First-principles data

r²SCAN gives monoclinic Cd₂In₆Y₃Zn (space group C2/m) an average nearest-neighbor distance around Zn (CN = 12) of 3.196 Å and an average nearest-neighbor distance around Cd (CN = 12) of 3.220 Å.